* (NH4)2Mg(SO4)2·6H2O in P21/c: DFT (r2SCAN) r2SCAN gap without the coupling 6.04 eV